[r2SCAN] La2Pt8Cu2AlGa3 (space group Pm, No. 6): average distance between Al and its 7 nearest neighbours = 2.591 angstrom, average distance between Ga and its 7 nearest neighbours = 2.616 angstrom